- tetragonal Ta<sub>5</sub>Si<sub>3</sub>: the RPA on formation and cohesion (on r2SCAN's orbitals) cohesive energy by the RPA 7.32 eV per atom, formation energy by the RPA -0.603 eV per atom [measured: formation enthalpy = -76 kcal/mol (298 K)]
- hexagonal Mg<sub>3</sub>BN<sub>3</sub>: the RPA on formation and cohesion (on r2SCAN's orbitals) cohesive energy by the RPA 4.44 eV per atom, formation energy by the RPA -1.01 eV per atom